| Compound | Symmetry | Method | Remark | Total magnetic moment per formula unit [μB] |
|---|---|---|---|---|
| PH2Cl | No. 62 | r2SCAN+D4 | - | 0.00 |
| Ru2Ni2Ac2PbSrO12 | No. 2 | r2SCAN | the magnetic order is undecided | 0.00 |